DFT results

At the r2SCAN level, ScMgGe in P-62m shows a states at the Fermi level per eV per atom of its element (Sc 3d) of 0.71, a states at the Fermi level per eV per atom of its element (Ge 4s) of 0.006 and a states at the Fermi level per eV per atom of its element (Ge 4p) of 0.11.
According to r2SCAN, Ca5Zn4Ga in P4/mmm has a states at the Fermi level per eV per atom of its element (Ca 3d) of 0.54, a states at the Fermi level per eV per atom of its element (Zn 3d) of 0.005, a states at the Fermi level per eV per atom of its element (Ga 4s) of 0.037 and a states at the Fermi level per eV per atom of its element (Ga 4p) of 0.56.
At the r2SCAN level, CrRh4Ir in Cmmm shows a states at the Fermi level per eV per atom of its element (Cr 3d) of 0.76, a states at the Fermi level per eV per atom of its element (Rh 4d) of 0.84 and a states at the Fermi level per eV per atom of its element (Ir 5d) of 0.74.
According to r2SCAN, Ag4Mg2F9 in C2/c has a states at the Fermi level per eV per atom of its element (Ag 4d) of 1.14 and a states at the Fermi level per eV per atom of its element (F 2p) of 0.20.
At the r2SCAN level, LaCo5Ge3 in Cmcm shows a states at the Fermi level per eV per atom of its element (La 5d) of 0.30, a states at the Fermi level per eV per atom of its element (La 4f) of 0.050, a states at the Fermi level per eV per atom of its element (Co 3d) of 0.46, a states at the Fermi level per eV per atom of its element (Ge 4s) of 0.021 and a states at the Fermi level per eV per atom of its element (Ge 4p) of 0.14.
According to r2SCAN, LaPd3P2 in C2/m has a states at the Fermi level per eV per atom of its element (La 5d) of 0.44, a states at the Fermi level per eV per atom of its element (La 4f) of 0.074, a states at the Fermi level per eV per atom of its element (Pd 4d) of 0.33 and a states at the Fermi level per eV per atom of its element (P 3p) of 0.43.
At the r2SCAN level, ScZr2Rh in P4mm shows a states at the Fermi level per eV per atom of its element (Sc 3d) of 0.70, a states at the Fermi level per eV per atom of its element (Zr 4d) of 0.70 and a states at the Fermi level per eV per atom of its element (Rh 4d) of 0.48.
At the r2SCAN level, Sc8NiAu2 in C2/m shows a states at the Fermi level per eV per atom of its element (Sc 3d) of 0.48, a states at the Fermi level per eV per atom of its element (Ni 3d) of 0.29 and a states at the Fermi level per eV per atom of its element (Au 5d) of 0.043.
At the r2SCAN+rVV10 level, La6Bi2Sb3Se in C2/m shows a states at the Fermi level per eV per atom of its element (La 5d) of 0.34, a states at the Fermi level per eV per atom of its element (La 4f) of 0.047, a states at the Fermi level per eV per atom of its element (Bi 6s) of 0.001, a states at the Fermi level per eV per atom of its element (Bi 6p) of 0.070, a states at the Fermi level per eV per atom of its element (Sb 5s) of 0.001 and a states at the Fermi level per eV per atom of its element (Sb 5p) of 0.058.
According to r2SCAN, LaSn5 in Immm has a states at the Fermi level per eV per atom of its element (La 5d) of 0.52, a states at the Fermi level per eV per atom of its element (La 4f) of 0.18, a states at the Fermi level per eV per atom of its element (Sn 5s) of 0.062 and a states at the Fermi level per eV per atom of its element (Sn 5p) of 0.36.
At the r2SCAN level, Rh2PtIn in I4/mmm shows a states at the Fermi level per eV per atom of its element (Rh 4d) of 1.27, a states at the Fermi level per eV per atom of its element (Pt 5d) of 0.94, a states at the Fermi level per eV per atom of its element (In 5s) of 0.063 and a states at the Fermi level per eV per atom of its element (In 5p) of 0.15.
According to r2SCAN, LaY3In4 in Pmma has a states at the Fermi level per eV per atom of its element (La 5d) of 0.73, a states at the Fermi level per eV per atom of its element (La 4f) of 0.080, a states at the Fermi level per eV per atom of its element (Y 4d) of 0.66, a states at the Fermi level per eV per atom of its element (In 5s) of 0.046 and a states at the Fermi level per eV per atom of its element (In 5p) of 0.19.
According to r2SCAN, La2Pt4AuSb3 in P-4m2 has a states at the Fermi level per eV per atom of its element (La 5d) of 0.55, a states at the Fermi level per eV per atom of its element (La 4f) of 0.10, a states at the Fermi level per eV per atom of its element (Pt 5d) of 0.26, a states at the Fermi level per eV per atom of its element (Au 5d) of 0.086, a states at the Fermi level per eV per atom of its element (Sb 5s) of 0.031 and a states at the Fermi level per eV per atom of its element (Sb 5p) of 0.30.
At the r2SCAN level, Co3RuIr12 in P4/mmm shows a states at the Fermi level per eV per atom of its element (Co 3d) of 0.85, a states at the Fermi level per eV per atom of its element (Ru 4d) of 0.81 and a states at the Fermi level per eV per atom of its element (Ir 5d) of 0.72.
According to r2SCAN, BaPtGa in P2_13 has a states at the Fermi level per eV per atom of its element (Ba 5d) of 0.59, a states at the Fermi level per eV per atom of its element (Pt 5d) of 0.24, a states at the Fermi level per eV per atom of its element (Ga 4s) of 0.049 and a states at the Fermi level per eV per atom of its element (Ga 4p) of 0.78.
According to r2SCAN, Y3Pd12In in P4/mmm has a states at the Fermi level per eV per atom of its element (Y 4d) of 0.36, a states at the Fermi level per eV per atom of its element (Pd 4d) of 0.38, a states at the Fermi level per eV per atom of its element (In 5s) of 0.12 and a states at the Fermi level per eV per atom of its element (In 5p) of 0.17.